We ran r²SCAN on PrZn5 (space group P6/mmm) and found that its volume is 17.4 A^3/atom.

When a defect pair of C substituting for O and P substituting for Si (C_O–P_Si) in quartz (SiO2) (space group P3_221, no. 154) is calculated with HSE, the pair binding energy for EF at midgap (energy released on pairing) is 1.27 eV and the pair binding energy for neutral defects (energy released on pairing) is 3.77 eV.

When Bi2Se2S (space group Immm, no. 71) is calculated with r2SCAN+rVV10 (remark: has imaginary modes), the largest imaginary phonon frequency is -30 1/cm, the maximum phonon frequency is 270 1/cm and the highest zone-center longitudinal optical phonon frequency is 270 1/cm.

We ran r2SCAN+rVV10 on SnHfCuO5 (space group P2_1, no. 4) and found that its mass density is 7.79 g/cm³.